DFT results

compound  space group  functional  result
MnNp2N3  Immm  r2SCAN  Drude plasma frequency 1.46 eV; Fermi-surface rms average of v<sub>F</sub> 1.97 ×10⁵ m/s; bulk resistivity × electron mean free path 54.0 ×10⁻¹⁶ Ω m²; lowest plasma frequency ω<sub>p</sub> 1.26 eV; largest intraband plasma frequency 1.66 eV; ρ<sub>0λ</sub> along the best axis 50.9 ×10⁻¹⁶ Ω m²
Ag3CeI8  #166  r2SCAN+rVV10  Drude plasma frequency 0.88 eV; Fermi-surface rms average of v<sub>F</sub> 1.23 ×10⁵ m/s; bulk resistivity × electron mean free path 90.4 ×10⁻¹⁶ Ω m²; lowest plasma frequency ω<sub>p</sub> 0.78 eV; largest intraband plasma frequency 0.92 eV; ρ<sub>0λ</sub> along the best axis 80.2 ×10⁻¹⁶ Ω m²
In<sub>4</sub>AuIrY<sub>2</sub>  Amm2  r2SCAN  Drude plasma frequency 3.63 eV; Fermi-surface rms average of v<sub>F</sub> 5.72 ×10⁵ m/s; bulk resistivity × electron mean free path 22.7 ×10⁻¹⁶ Ω m²; lowest plasma frequency ω<sub>p</sub> 2.69 eV; largest intraband plasma frequency 4.52 eV; ρ<sub>0λ</sub> along the best axis 14.7 ×10⁻¹⁶ Ω m²
GaRh<sub>5</sub>Mg<sub>2</sub>P<sub>2</sub>  P4/mbm  r2SCAN  Drude plasma frequency 3.86 eV; Fermi-surface rms average of v<sub>F</sub> 5.22 ×10⁵ m/s; bulk resistivity × electron mean free path 19.3 ×10⁻¹⁶ Ω m²; lowest plasma frequency ω<sub>p</sub> 2.33 eV; largest intraband plasma frequency 5.82 eV; ρ<sub>0λ</sub> along the best axis 8.98 ×10⁻¹⁶ Ω m²
ZnHfBaAs<sub>3</sub>  P2<sub>1</sub>/m  r2SCAN+rVV10  Drude plasma frequency 2.43 eV; Fermi-surface rms average of v<sub>F</sub> 3.76 ×10⁵ m/s; bulk resistivity × electron mean free path 35.2 ×10⁻¹⁶ Ω m²; lowest plasma frequency ω<sub>p</sub> 1.48 eV; largest intraband plasma frequency 3.13 eV; ρ<sub>0λ</sub> along the best axis 23.0 ×10⁻¹⁶ Ω m²
Ga<sub>12</sub>PdGd<sub>4</sub>  Im-3m  r2SCAN  Drude plasma frequency 3.44 eV; Fermi-surface rms average of v<sub>F</sub> 6.19 ×10⁵ m/s; bulk resistivity × electron mean free path 27.7 ×10⁻¹⁶ Ω m²
RhO<sub>2</sub>  Pa-3  r2SCAN  Drude plasma frequency 2.42 eV; Fermi-surface rms average of v<sub>F</sub> 2.58 ×10⁵ m/s; bulk resistivity × electron mean free path 23.2 ×10⁻¹⁶ Ω m²; current spin polarisation P -15 %
Rh<sub>5</sub>Sr<sub>2</sub>Ge<sub>4</sub>  Fmmm  r2SCAN  Drude plasma frequency 3.81 eV; Fermi-surface rms average of v<sub>F</sub> 4.67 ×10⁵ m/s; bulk resistivity × electron mean free path 17.4 ×10⁻¹⁶ Ω m²; lowest plasma frequency ω<sub>p</sub> 2.39 eV; largest intraband plasma frequency 5.60 eV; ρ<sub>0λ</sub> along the best axis 8.88 ×10⁻¹⁶ Ω m²
AgRh<sub>5</sub>Ca<sub>2</sub>B<sub>2</sub>  P4/mbm  r2SCAN  Drude plasma frequency 4.32 eV; Fermi-surface rms average of v<sub>F</sub> 5.15 ×10⁵ m/s; bulk resistivity × electron mean free path 14.2 ×10⁻¹⁶ Ω m²; lowest plasma frequency ω<sub>p</sub> 2.87 eV; largest intraband plasma frequency 6.28 eV; ρ<sub>0λ</sub> along the best axis 7.10 ×10⁻¹⁶ Ω m²
CuCaGe  P-6m2  r2SCAN  Drude plasma frequency 5.22 eV; Fermi-surface rms average of v<sub>F</sub> 7.87 ×10⁵ m/s; bulk resistivity × electron mean free path 14.9 ×10⁻¹⁶ Ω m²; lowest plasma frequency ω<sub>p</sub> 4.42 eV; largest intraband plasma frequency 6.53 eV; ρ<sub>0λ</sub> along the best axis 10.2 ×10⁻¹⁶ Ω m²
Co<sub>4</sub>Hf<sub>3</sub>Si<sub>4</sub>  Immm  r2SCAN  Drude plasma frequency 2.43 eV; Fermi-surface rms average of v<sub>F</sub> 2.70 ×10⁵ m/s; bulk resistivity × electron mean free path 24.4 ×10⁻¹⁶ Ω m²; lowest plasma frequency ω<sub>p</sub> 1.67 eV; largest intraband plasma frequency 3.13 eV; ρ<sub>0λ</sub> along the best axis 15.5 ×10⁻¹⁶ Ω m²
Sc2FePt  P4/mmm  r2SCAN  Drude plasma frequency 5.53 eV; Fermi-surface rms average of v<sub>F</sub> 4.66 ×10⁵ m/s; bulk resistivity × electron mean free path 9.11 ×10⁻¹⁶ Ω m²; lowest plasma frequency ω<sub>p</sub> 4.93 eV; largest intraband plasma frequency 5.81 eV; ρ<sub>0λ</sub> along the best axis 7.94 ×10⁻¹⁶ Ω m²
Rh<sub>4</sub>Sr<sub>3</sub>As<sub>4</sub>  Pmmm  r2SCAN  Drude plasma frequency 3.17 eV; Fermi-surface rms average of v<sub>F</sub> 4.18 ×10⁵ m/s; bulk resistivity × electron mean free path 22.0 ×10⁻¹⁶ Ω m²; lowest plasma frequency ω<sub>p</sub> 2.33 eV; largest intraband plasma frequency 4.21 eV; ρ<sub>0λ</sub> along the best axis 13.2 ×10⁻¹⁶ Ω m²
AgPd<sub>2</sub>La  Pmmn  r2SCAN  Drude plasma frequency 4.04 eV; Fermi-surface rms average of v<sub>F</sub> 5.56 ×10⁵ m/s; bulk resistivity × electron mean free path 17.7 ×10⁻¹⁶ Ω m²; lowest plasma frequency ω<sub>p</sub> 2.91 eV; largest intraband plasma frequency 4.69 eV; ρ<sub>0λ</sub> along the best axis 13.8 ×10⁻¹⁶ Ω m²
GaPdYCa  Amm2  r2SCAN  Drude plasma frequency 3.56 eV; Fermi-surface rms average of v<sub>F</sub> 3.47 ×10⁵ m/s; bulk resistivity × electron mean free path 14.8 ×10⁻¹⁶ Ω m²; lowest plasma frequency ω<sub>p</sub> 3.17 eV; largest intraband plasma frequency 3.80 eV; ρ<sub>0λ</sub> along the best axis 13.0 ×10⁻¹⁶ Ω m²
Zn<sub>3</sub>Ag<sub>2</sub>Eu  P6/mmm  r2SCAN  Drude plasma frequency 5.71 eV; Fermi-surface rms average of v<sub>F</sub> 6.67 ×10⁵ m/s; bulk resistivity × electron mean free path 11.4 ×10⁻¹⁶ Ω m²; lowest plasma frequency ω<sub>p</sub> 5.41 eV; largest intraband plasma frequency 6.27 eV; ρ<sub>0λ</sub> along the best axis 9.88 ×10⁻¹⁶ Ω m²
YPd4ZnAl2  R-3m  r2SCAN  Drude plasma frequency 5.43 eV; Fermi-surface rms average of v<sub>F</sub> 6.89 ×10⁵ m/s; bulk resistivity × electron mean free path 12.4 ×10⁻¹⁶ Ω m²; lowest plasma frequency ω<sub>p</sub> 4.38 eV; largest intraband plasma frequency 5.88 eV; ρ<sub>0λ</sub> along the best axis 10.4 ×10⁻¹⁶ Ω m²
Pt<sub>2</sub>IrNi<sub>2</sub>  R-3m  r2SCAN  Drude plasma frequency 6.22 eV; Fermi-surface rms average of v<sub>F</sub> 3.94 ×10⁵ m/s; bulk resistivity × electron mean free path 6.39 ×10⁻¹⁶ Ω m²; lowest plasma frequency ω<sub>p</sub> 3.51 eV; largest intraband plasma frequency 7.20 eV; ρ<sub>0λ</sub> along the best axis 4.83 ×10⁻¹⁶ Ω m²
Cu<sub>2</sub>RuZr<sub>3</sub>  P4/mmm  r2SCAN  Drude plasma frequency 3.77 eV; Fermi-surface rms average of v<sub>F</sub> 4.05 ×10⁵ m/s; bulk resistivity × electron mean free path 15.1 ×10⁻¹⁶ Ω m²; lowest plasma frequency ω<sub>p</sub> 2.55 eV; largest intraband plasma frequency 4.24 eV; ρ<sub>0λ</sub> along the best axis 11.7 ×10⁻¹⁶ Ω m²
PdNiMg<sub>4</sub>La<sub>2</sub>  Amm2  r2SCAN  Drude plasma frequency 3.10 eV; Fermi-surface rms average of v<sub>F</sub> 3.78 ×10⁵ m/s; bulk resistivity × electron mean free path 21.3 ×10⁻¹⁶ Ω m²; lowest plasma frequency ω<sub>p</sub> 2.10 eV; largest intraband plasma frequency 4.04 eV; ρ<sub>0λ</sub> along the best axis 13.6 ×10⁻¹⁶ Ω m²
GaZn<sub>3</sub>Zr<sub>3</sub>  Imm2  r2SCAN  Drude plasma frequency 2.66 eV; Fermi-surface rms average of v<sub>F</sub> 2.76 ×10⁵ m/s; bulk resistivity × electron mean free path 21.6 ×10⁻¹⁶ Ω m²; lowest plasma frequency ω<sub>p</sub> 1.59 eV; largest intraband plasma frequency 3.30 eV; ρ<sub>0λ</sub> along the best axis 15.6 ×10⁻¹⁶ Ω m²
AuSrSi  P2<sub>1</sub>3  r2SCAN  Drude plasma frequency 0.96 eV; Fermi-surface rms average of v<sub>F</sub> 2.32 ×10⁵ m/s; bulk resistivity × electron mean free path 137 ×10⁻¹⁶ Ω m²
Pt<sub>8</sub>Ca<sub>3</sub>Sb  R3m  r2SCAN  Drude plasma frequency 3.10 eV; Fermi-surface rms average of v<sub>F</sub> 3.68 ×10⁵ m/s; bulk resistivity × electron mean free path 20.3 ×10⁻¹⁶ Ω m²; lowest plasma frequency ω<sub>p</sub> 2.48 eV; largest intraband plasma frequency 3.37 eV; ρ<sub>0λ</sub> along the best axis 17.8 ×10⁻¹⁶ Ω m²
Pd<sub>7</sub>Mn  Fm-3m  r2SCAN  Drude plasma frequency 5.99 eV; Fermi-surface rms average of v<sub>F</sub> 4.38 ×10⁵ m/s; bulk resistivity × electron mean free path 7.59 ×10⁻¹⁶ Ω m²; current spin polarisation P 8 %
SnZn<sub>2</sub>Sr<sub>5</sub>  I4/mcm  r2SCAN  Drude plasma frequency 1.99 eV; Fermi-surface rms average of v<sub>F</sub> 2.65 ×10⁵ m/s; bulk resistivity × electron mean free path 36.1 ×10⁻¹⁶ Ω m²; lowest plasma frequency ω<sub>p</sub> 1.08 eV; largest intraband plasma frequency 2.32 eV; ρ<sub>0λ</sub> along the best axis 27.4 ×10⁻¹⁶ Ω m²
Ta2Fe7  Fmmm  r2SCAN  Drude plasma frequency 2.81 eV; Fermi-surface rms average of v<sub>F</sub> 2.84 ×10⁵ m/s; bulk resistivity × electron mean free path 20.0 ×10⁻¹⁶ Ω m²; lowest plasma frequency ω<sub>p</sub> 2.19 eV; largest intraband plasma frequency 3.19 eV; ρ<sub>0λ</sub> along the best axis 17.1 ×10⁻¹⁶ Ω m²
Mg<sub>4</sub>ScCa  C2/m  r2SCAN  Drude plasma frequency 4.12 eV; Fermi-surface rms average of v<sub>F</sub> 5.28 ×10⁵ m/s; bulk resistivity × electron mean free path 16.1 ×10⁻¹⁶ Ω m²; lowest plasma frequency ω<sub>p</sub> 3.91 eV; largest intraband plasma frequency 4.22 eV; ρ<sub>0λ</sub> along the best axis 14.0 ×10⁻¹⁶ Ω m²
Ga<sub>3</sub>CoCa  C2/m  r2SCAN  Drude plasma frequency 3.14 eV; Fermi-surface rms average of v<sub>F</sub> 4.85 ×10⁵ m/s; bulk resistivity × electron mean free path 27.0 ×10⁻¹⁶ Ω m²; lowest plasma frequency ω<sub>p</sub> 2.65 eV; largest intraband plasma frequency 3.40 eV; ρ<sub>0λ</sub> along the best axis 22.9 ×10⁻¹⁶ Ω m²
CuAs  P6<sub>3</sub>/mmc  r2SCAN  Drude plasma frequency 7.57 eV; Fermi-surface rms average of v<sub>F</sub> 8.89 ×10⁵ m/s; bulk resistivity × electron mean free path 8.03 ×10⁻¹⁶ Ω m²; lowest plasma frequency ω<sub>p</sub> 7.38 eV; largest intraband plasma frequency 7.95 eV; ρ<sub>0λ</sub> along the best axis 7.24 ×10⁻¹⁶ Ω m²
ScTaPt4  C2/m  r2SCAN  Drude plasma frequency 4.74 eV; Fermi-surface rms average of v<sub>F</sub> 5.10 ×10⁵ m/s; bulk resistivity × electron mean free path 12.2 ×10⁻¹⁶ Ω m²; lowest plasma frequency ω<sub>p</sub> 3.28 eV; largest intraband plasma frequency 6.31 eV; ρ<sub>0λ</sub> along the best axis 7.48 ×10⁻¹⁶ Ω m²
Rh<sub>9</sub>Cr<sub>2</sub>V  P4/mmm  r2SCAN  Drude plasma frequency 4.66 eV; Fermi-surface rms average of v<sub>F</sub> 3.45 ×10⁵ m/s; bulk resistivity × electron mean free path 8.96 ×10⁻¹⁶ Ω m²; lowest plasma frequency ω<sub>p</sub> 3.78 eV; largest intraband plasma frequency 5.04 eV; ρ<sub>0λ</sub> along the best axis 7.68 ×10⁻¹⁶ Ω m²
CuZr<sub>3</sub>Sc<sub>3</sub>Te<sub>2</sub>  P-62m  r2SCAN  Drude plasma frequency 3.01 eV; Fermi-surface rms average of v<sub>F</sub> 3.47 ×10⁵ m/s; bulk resistivity × electron mean free path 19.1 ×10⁻¹⁶ Ω m²; lowest plasma frequency ω<sub>p</sub> 1.13 eV; largest intraband plasma frequency 4.97 eV; ρ<sub>0λ</sub> along the best axis 7.05 ×10⁻¹⁶ Ω m²